When MgBeZnTe3 (P3m1) is calculated with HSE06, the cell volume per atom is 28.2 A^3/atom.